Simulation summary

We ran r2SCAN meta-GGA on Ba<sub>3</sub>Mo<sub>2</sub>As<sub>4</sub> (space group Cmcm) and found that its volume of the conventional unit cell (Z = 12) is 3144 Å³.
When SrCoSO<sub>2</sub> (space group P4/mmm) is calculated with DFT-LDA, the unit cell volume is 66.27 Å³ and the number of formula units Z is 1.
We ran r2SCAN+rVV10 on MnTi<sub>5</sub>Te<sub>10</sub> (space group P-1) and found that its cell volume (16 atoms) is 421.0 Å³.
We ran r2SCAN meta-GGA on W<sub>2</sub>Al (space group P4<sub>2</sub>/mnm) and found that its unit cell volume is 454.7 Å³, its number of formula units Z is 10 and its volume per atom is 15.16 Å³.
We ran r2SCAN+rVV10 on TeSO (space group P-1) and found that its unit cell volume is 539.8 Å³, its number of atoms in the cell is 24 and its volume per atom is 22.49 Å³.
When Cd<sub>3</sub>MnO<sub>4</sub> (space group Pmn2<sub>1</sub>) is calculated with r2SCAN+U, the cell volume is 248.3 Å³ and the number of atoms in the cell is 16.
When Nb<sub>2</sub>MoGe<sub>6</sub> (space group C222) is calculated with r2SCAN meta-GGA, the conventional cell volume is 284.2 Å³, the number of formula units Z is 2 and the volume per atom is 15.79 Å³.
We ran r2SCAN meta-GGA on La2Ru2Pb (space group Cmmm) and found that its cell volume V (10 atoms) is 257.1 Å³.
When Fe<sub>2</sub>ZrS<sub>7</sub> (space group Pmn2<sub>1</sub>) is calculated with r2SCAN+rVV10, the conventional cell volume is 663.2 Å³ and the number of formula units Z is 4.
We ran PET-OMat-S (machine-learned potential) on Al<sub>7</sub>PAs<sub>6</sub> (space group Imm2) and found that its conventional cell volume is 647.9 Å³ and its number of formula units Z is 2.
When TaSbO<sub>5</sub> (space group Cc) is calculated with DFT (PBE), the conventional cell volume (Z = 4) is 342.8 Å³.
We ran DFT-LDA on KBaNb2Se6 (space group Cm) and found that its cell volume (20 atoms) is 493.4 Å³.
We ran HSEsol on CdZn2Te3 (space group Cc) and found that its volume of the conventional unit cell (24 atoms) is 715.4 Å³.
We ran HSE06 hybrid DFT on NbMn4In (space group F-43m) and found that its cell volume V is 432.0 Å³, its number of atoms in the cell is 24 and its volume per atom is 18.00 Å³.
When SnGeTe<sub>3</sub> (space group R-3) is calculated with rVV10, the conventional cell volume (hexagonal axes, Z = 6) is 986.9 Å³.
When Ca<sub>2</sub>Cu<sub>3</sub>O<sub>2</sub>Cl<sub>4</sub> (space group I4/mmm) is calculated with r2SCAN+rVV10, the unit cell volume (Z = 2) is 374.9 Å³.
When NiFe (space group R-3m) is calculated with PET-OMat-S (machine-learned potential), the unit cell volume (hexagonal axes) is 67.31 Å³, the number of atoms in the cell is 6 and the volume per atom is 11.22 Å³.
When Nb<sub>4</sub>Cu<sub>8</sub>Al<sub>3</sub>Ga (space group I4/mmm) is calculated with PET-OMAD-S (machine-learned potential), the unit cell volume is 436.6 Å³ and the number of formula units Z is 2.
When Y<sub>6</sub>FeAs<sub>2</sub> (space group P-62m) is calculated with DFT (PBEsol), the conventional cell volume (9 atoms) is 211.2 Å³.
When Ga<sub>5</sub>AlAs<sub>6</sub> (space group P3m1) is calculated with DFT (PBEsol), the conventional cell volume is 276.1 Å³ and the number of atoms in the cell is 12.
When InAl<sub>2</sub>BP<sub>4</sub> (space group P3m1) is calculated with PET-OMat-S (machine-learned potential), the cell volume V is 158.4 Å³, the number of atoms in the cell is 8 and the volume per atom is 19.80 Å³.
When PbSnSe<sub>2</sub> (space group R-3m) is calculated with PET-OMat-S (machine-learned potential), the cell volume (hexagonal axes) is 346.8 Å³ and the number of atoms in the cell is 12.
When CuGa<sub>5</sub>S<sub>8</sub> (space group P-4) is calculated with r2SCAN meta-GGA, the unit cell volume (14 atoms) is 288.3 Å³.
We ran DFT (PBEsol) on pyrargyrite Ag3SbS3 (space group R3c) and found that its unit cell volume (hexagonal axes) is 893.4 Å³, its number of atoms in the cell is 42 and its volume per atom is 21.27 Å³.